r2SCAN+rVV10 gives Ge3As2P (C2/m, monoclinic) a unit-cell volume (24 atoms) of 547.9 Å³.
HSE06+D3 predicts that Ag8SnSe6 (Pmn21) (remark: it relaxed far from the starting structure) has a unit-cell volume of 656.7 Å³ and a number of atoms in the cell of 30.
PBE predicts that Li2RhPtGa4 (R-3m) has a unit-cell volume (hexagonal axes) of 348.2 Å³, a number of atoms in the cell of 24 and a volume per atom of 14.51 Å³.
r2SCAN+D3(BJ) predicts that CrVO4-type GaPO4 (Cmcm) has a unit-cell volume of 244.3 Å³ and a number of atoms in the cell of 24.
r2SCAN gives TiNi2Al (P4/mmm, tetragonal) a unit-cell volume of 50.73 Å³ and a number of atoms in the cell of 4.
MACE-MPA-0 (machine-learned potential) gives ZrSi4C5 (P3m1, trigonal) a unit-cell volume (10 atoms) of 116.5 Å³.
PBEsol gives M-Nb2O5 (I4/mmm, tetragonal) a unit-cell volume (112 atoms) of 1580 Å³.
PBEsol predicts that NiRu (R-3m, rhombohedral) has a unit-cell volume (hexagonal axes) of 72.20 Å³ and a number of formula units Z of 3.